Computed values

cristobalite-type BAsO4 [I-4]; r2SCAN; (s11 + s12) at T = 0 K 14.1 1/TPa; S13 at 0 K -5.52 1/TPa; S33 at 0 K 12.4 1/TPa